Calculated properties

When Sn2Ge3S2Se3 (#160) is calculated with r2SCAN+rVV10, the unit-cell volume (hexagonal axes) is 708.8 Å³ and the number of formula units Z is 3.
We ran GGA-PBEsol on Co3AlCu3 (#8) and found that its unit cell volume (14 atoms) is 160.6 Å³ and its volume per atom is 11.47 Å³.